Computed values

Within optPBE-vdW, Sc2Si in P-3m1 is found to have a lowest Γ-point phonon frequency excluding acoustic modes (imaginary reported as negative) of 173.6 1/cm.

Within PBEsol, TiRu4Al3 in P4/mmm is found to have a lowest Γ-point phonon frequency excluding acoustic modes (imaginary reported as negative) of 131.8 1/cm, an e-ph resistivity at room temperature (I ∥ ab) of 12.35 μΩ-cm, a ρc (phonon-limited, 300 K) of 12.48 μΩ-cm, a λe-ph of 0.329 and an electronic mean free path at room temperature of 7.583 nm.